Calculated properties

1. AlMnNb (space group P6<sub>3</sub>/mmc, No. 194), (0001)-layered antiferromagnetic order: r²SCAN magnetization M 0.00 Bohr magnetons per atom
2. AgPt<sub>2</sub> (space group Pnma, No. 62): r²SCAN magnetization M 0.00 Bohr magnetons per atom
3. SnNiCuO<sub>4</sub> (space group Imma, No. 74): r²SCAN+U magnetization M 0.14 Bohr magnetons per atom
4. CuMn2Se4 (space group Fd-3m): r²SCAN magnetization M 1.00 Bohr magnetons per atom
5. FeOI (space group P2/c, No. 13): rVV10+SOC magnetization M 0.00 Bohr magnetons per atom
6. BiCu<sub>8</sub>Ca<sub>8</sub>P<sub>7</sub> (space group P-6m2, No. 187): r²SCAN magnetization M 0.00 Bohr magnetons per atom
7. NaAg2HfF8 (space group P2/m): r²SCAN+rVV10 magnetization M 0.00 Bohr magnetons per atom
8. CsCl-type CoSc: r²SCAN magnetization M 0.00 Bohr magnetons per atom